Calculated properties

With r2SCAN with spin–orbit coupling, we obtain for NiCr3As4 (No. 10) an orbital magnetic moment of nickel with spins along the b axis of 0.048 Bohr magnetons.
Calculations on IrNiFeTa (No. 47) with r2SCAN with spin–orbit coupling yield an orbital magnetic moment of tantalum with spins along the b axis of -0.022 Bohr magnetons, an orbital magnetic moment of iron with spins along the b axis of 0.077 Bohr magnetons, an orbital magnetic moment of nickel with spins along the b axis of -0.014 Bohr magnetons, a Ta orbital moment for magnetization along the c axis of -0.028 Bohr magnetons and a Fe orbital moment for magnetization along the c axis of 0.081 Bohr magnetons.
With r2SCAN with spin–orbit coupling, we obtain for Ir2Co (No. 139) a Co orbital moment for magnetization along the c axis of 0.078 Bohr magnetons and a Co orbital magnetic moment (spin quantization axis along a) of 0.092 Bohr magnetons.
With r2SCAN with spin–orbit coupling, we obtain for Cu2NiS3 (Imm2) a Ni orbital moment for magnetization along the c axis of 0.063 Bohr magnetons.
Calculations on CoTaTe2 (P21/c) with r2SCAN with spin–orbit coupling yield an orbital magnetic moment of cobalt with spins along the b axis of 0.076 Bohr magnetons and an orbital magnetic moment of tantalum with spins along the b axis of -0.002 Bohr magnetons.
Calculations on CrMn2GeN (P-4m2) with r2SCAN with spin–orbit coupling yield a Cr orbital magnetic moment (spin quantization axis along a) of -0.017 Bohr magnetons.
Calculations on AgPd6Co (No. 123) with r2SCAN with spin–orbit coupling yield a Co orbital moment for magnetization along the c axis of 0.086 Bohr magnetons and a Co orbital magnetic moment (spin quantization axis along a) of 0.079 Bohr magnetons.
Calculations on IrFeCa (No. 74) with r2SCAN with spin–orbit coupling yield a Fe orbital magnetic moment (spin quantization axis along a) of 0.079 Bohr magnetons.
Calculations on PdCo2Zr (No. 123) with r2SCAN with spin–orbit coupling yield a Co orbital moment for magnetization along the c axis of 0.068 Bohr magnetons, a Pd orbital moment for magnetization along the c axis of 0.002 Bohr magnetons, a Co orbital magnetic moment (spin quantization axis along a) of 0.056 Bohr magnetons and a Pd orbital magnetic moment (spin quantization axis along a) of 0.005 Bohr magnetons.
Calculations on Pt2Co (No. 141) with r2SCAN with spin–orbit coupling yield a Co orbital moment for magnetization along the c axis of 0.060 Bohr magnetons.
With r2SCAN with spin–orbit coupling, we obtain for Ir2NiTa (No. 123) a Ta orbital moment for magnetization along the c axis of -0.004 Bohr magnetons.
With r2SCAN with spin–orbit coupling, we obtain for Fe6TaP4 (No. 187) a Ta orbital magnetic moment (spin quantization axis along a) of -0.015 Bohr magnetons.
Calculations on Fe3Sc2Ge (No. 194) with r2SCAN with spin–orbit coupling yield a Sc orbital moment for magnetization along the c axis of -0.003 Bohr magnetons and a Sc orbital magnetic moment (spin quantization axis along a) of -0.001 Bohr magnetons.
Calculations on Ga2RhFe (No. 123) with r2SCAN with spin–orbit coupling yield a Rh orbital moment for magnetization along the c axis of 0.005 Bohr magnetons.
With r2SCAN with spin–orbit coupling, we obtain for Pt2PdMn (No. 139) a Pd orbital magnetic moment (spin quantization axis along a) of -0.003 Bohr magnetons.
With r2SCAN with spin–orbit coupling, we obtain for Fe2TlBr6Cl2 (No. 147) a Cl orbital moment for magnetization along the c axis of 0.001 Bohr magnetons.
Calculations on TiFeTe3 (No. 11) with r2SCAN with spin–orbit coupling yield an orbital magnetic moment of iron with spins along [−0.04 1 −0.11] of 0.102 Bohr magnetons, an orbital magnetic moment of titanium with spins along [−0.04 1 −0.11] of 0.000 Bohr magnetons, an orbital magnetic moment of iron with spins along [1 −0.37 −0.38] of 0.089 Bohr magnetons and an orbital magnetic moment of titanium with spins along [1 −0.37 −0.38] of -0.016 Bohr magnetons.
With r2SCAN with spin–orbit coupling, we obtain for AlVRh2 (No. 123) a V orbital moment for magnetization along [1 −1 0] of -0.004 Bohr magnetons and a V orbital moment for magnetization along [110] of -0.007 Bohr magnetons.
With r2SCAN with spin–orbit coupling, we obtain for VBeKTe3 (No. 11) an orbital magnetic moment of vanadium with spins along the b axis of -0.015 Bohr magnetons.
With r2SCAN with spin–orbit coupling, we obtain for Ga3Rh2Mn (No. 123) a Rh orbital magnetic moment (spin quantization axis along a) of 0.004 Bohr magnetons.
Calculations on NiCo2V (No. 123) with r2SCAN with spin–orbit coupling yield a V orbital moment for magnetization along the c axis of -0.009 Bohr magnetons, a Co orbital moment for magnetization along the c axis of 0.040 Bohr magnetons, a Ni orbital moment for magnetization along the c axis of 0.003 Bohr magnetons, a V orbital magnetic moment (spin quantization axis along a) of -0.015 Bohr magnetons, a Co orbital magnetic moment (spin quantization axis along a) of 0.043 Bohr magnetons and a Ni orbital magnetic moment (spin quantization axis along a) of 0.001 Bohr magnetons.
With r2SCAN with spin–orbit coupling, we obtain for WCr3Ir4 (I4/mmm) a W orbital moment for magnetization along the c axis of -0.068 Bohr magnetons and a W orbital magnetic moment (spin quantization axis along a) of -0.051 Bohr magnetons.
With r2SCAN with spin–orbit coupling, we obtain for VNb3AgS8 (No. 160) a V orbital moment for magnetization along the c axis of -0.011 Bohr magnetons and a V orbital magnetic moment (spin quantization axis along a) of -0.008 Bohr magnetons.
With r2SCAN with spin–orbit coupling, we obtain for Fe2ThSiC (No. 63) an orbital magnetic moment of iron with spins along the b axis of 0.070 Bohr magnetons.